{"formula": "CuFe₂O₂Cl₄", "sg": "No. 84", "xc": "r²SCAN+rVV10", "cell volume [Å³]": 387.7, "number of atoms in the cell": 18, "volume per atom [Å³]": 21.54}
{"formula": "rock-salt lithium bromide", "xc": "r²SCAN+D3", "cell volume [Å³]": 159.3, "number of formula units Z": 4, "volume per atom [Å³]": 19.91}
{"formula": "Ti₃In", "sg": "No. 69", "xc": "r²SCAN+D3(BJ)-ATM", "cell volume (Z = 4) [Å³]": 284.3, "volume per atom [Å³]": 17.77}
{"formula": "Sc3Au2Zn4", "sg": "C2/m", "xc": "r2SCAN meta-GGA", "cell volume [Å³]": 316.0, "number of atoms in the cell": 18, "volume per atom [Å³]": 17.55}
{"formula": "MnSnO₄", "sg": "No. 65", "xc": "DFT-LDA", "cell volume [Å³]": 124.9, "number of formula units Z": 2, "volume per atom [Å³]": 10.41}
{"formula": "GeSb₂SeTe₃", "sg": "No. 160", "xc": "DFT-LDA", "cell volume (hexagonal axes) [Å³]": 585.6, "number of formula units Z": 3}
{"formula": "CuRh2O4", "sg": "I41/amd", "xc": "r²SCAN+U", "cell volume [Å³]": 305.8, "number of atoms in the cell": 28}
{"formula": "La₂In₂SeS₅", "sg": "No. 8", "xc": "rev-vdW-DF2", "cell volume [Å³]": 545.5, "number of formula units Z": 2, "volume per atom [Å³]": 27.27}
{"formula": "Y₄Hf₅N₁₀", "sg": "No. 12", "xc": "r2SCAN meta-GGA", "cell volume (38 atoms) [Å³]": 510.7, "volume per atom [Å³]": 13.44}
{"formula": "La₄Be₂Al₂O₁₁", "sg": "No. 5", "xc": "r2SCAN meta-GGA", "cell volume (Z = 2) [Å³]": 429.8}
{"formula": "Au₂Al₂SSe₃", "sg": "No. 5", "xc": "DFT (PBEsol)", "cell volume (16 atoms) [Å³]": 358.3}
{"formula": "VNi", "sg": "No. 38", "xc": "SevenNet-0 (machine-learned potential)", "cell volume (Z = 6) [Å³]": 144.4}